Calculated properties

| formula | symmetry | system | theory | remark | result | experiment |
|---|---|---|---|---|---|---|
| SiGe(110) with a ScCo overlayer | - | - | DFT (r2SCAN) | - | interface energy -0.63 J/m² | - |
| AgGaTe2 | #115 | positive charge carriers (holes) | HSE06 + spin-orbit coupling | - | highest power factor over relaxation time (300 K) 5.3 ×10¹⁰ W/(m K² s); highest power factor over relaxation time (600 K) 21 ×10¹⁰ W/(m K² s); highest power factor over relaxation time (900 K) 44 ×10¹⁰ W/(m K² s) | - |
| Hg3S2I2 | Imma | - | hybrid DFT (HSE06) | - | calculated least direct gap 2.48 eV; calculated band gap with spin-orbit coupling 2.24 eV; calculated least direct gap with spin-orbit coupling 2.29 eV | band gap = 2.25 eV (indirect) |
| Mn5Al | #65 | - | DFT (PBEsol) | without LO-TO splitting | top optical phonon 389 cm⁻¹ | - |